Computed values

RbK2Mg2Cl7 in I4/mmm by r2SCAN+rVV10 => minimum Mg–Cl interatomic distance 2.45 Å, minimum K–Cl interatomic distance 3.06 Å, minimum Rb–Cl interatomic distance 3.49 Å
Bi2Ge3S6 in C2/m by r2SCAN => minimum Ge–S interatomic distance 2.39 Å, minimum Bi–S interatomic distance 2.68 Å